DFT results

hexagonal YGa2 intermetallic in P6/mmm, No. 191
functional: PBE
volume of the unit cell (3 atoms): 63.69 Å³

trigonal Cd3SeTe2 in P-3m1, No. 164
functional: PET-OMAD-S (machine-learned potential)
volume of the unit cell: 152.5 Å³
number of atoms in the cell: 6

monoclinic CrAgGeS4 in P2/m, No. 10
functional: r²SCAN
volume of the unit cell: 135.0 Å³
number of atoms in the cell: 7

tetragonal scandium protactinium nitride ScPa3N4 in P4/nmm, No. 129
functional: r²SCAN
volume of the unit cell (Z = 2): 229.6 Å³
volume per atom: 14.35 Å³

rhombohedral sodium lanthanum telluride NaLaTe2 in R-3m, No. 166
functional: r²SCAN
volume of the unit cell (hexagonal axes): 417.3 Å³
number of formula units Z: 3
volume per atom: 34.78 Å³

monoclinic Ag3PtAu2 intermetallic in C2, No. 5
functional: PET-OMat-S (machine-learned potential)
volume of the unit cell: 207.9 Å³
number of formula units Z: 2

tetragonal Bi2OS2 in P4/nmm, No. 129
functional: rev-vdW-DF2
volume of the unit cell: 220.2 Å³
number of formula units Z: 2

antiperovskite Li3OBr in Pm-3m
functional: r2SCAN+rVV10
volume of the unit cell (5 atoms): 61.00 Å³

tetragonal RuPtIn2 intermetallic in P4/mmm, No. 123
functional: r²SCAN
volume of the unit cell (Z = 1): 67.80 Å³

orthorhombic titanium chromium arsenide TiCrAs2 in Pmc21, No. 26
functional: PET-OMat-S (machine-learned potential)
volume of the unit cell: 135.2 Å³
number of formula units Z: 2

rhombohedral strontium iron oxide Sr3Fe2O8 in R-3m, No. 166
functional: r²SCAN
volume of the unit cell (hexagonal axes): 529.6 Å³
number of atoms in the cell: 39

monoclinic barium gallium silicide Ba3Ga2Si4 in C2/m, No. 12
functional: PET-OMat-S (machine-learned potential)
volume of the unit cell: 477.3 Å³
number of formula units Z: 2
volume per atom: 26.52 Å³